platinum chromium oxide (PtCr2O8) (C2/m), electrons in the conduction band | HSE06 + spin-orbit coupling | Seebeck coefficient S at T = 300 K and doping concentration 1e+18 cm⁻³ -602 μV K⁻¹ | Seebeck coefficient S at T = 300 K and doping concentration 1e+19 cm⁻³ -405 μV K⁻¹ | Seebeck coefficient S at T = 300 K and doping concentration 1e+20 cm⁻³ -217 μV K⁻¹ | Seebeck coefficient S at T = 300 K and doping concentration 1e+21 cm⁻³ -79 μV K⁻¹
Mg-Hf-Au compound MgHfAu6 (C2/m) | r2SCAN | spectral reflectance R(λ) at 450 nm 55 % | spectral reflectance R(λ) at 550 nm 58 % | spectral reflectance R(λ) at 633 nm 63 % | spectral reflectance R(λ) at 650 nm 64 %